Rb6O2Se in P31m, trigonal by hybrid DFT (HSE06) => computed energy gap 2.34 eV
cubic ZrN(100)/sillenite-type Bi12GeO20(100) by r2SCAN+rVV10 (remark: this method failed a lab check: work of separation) => W_sep 2.22 J m⁻²
FeCoP2 in P21/m by DFT (r2SCAN) => B0 215 GPa
CsVF4 in P2/c, monoclinic by r2SCAN+U => bandgap pressure coefficient αP -4.0 meV/GPa, computed hydrostatic deformation potential of the gap (dE_g/dlnV) 0.16 eV, computed V(∂Eg^dir/∂V) 0.13 eV, logarithmic volume derivative of the magnetic moment 0.04, bulk modulus (K) 39.6 GPa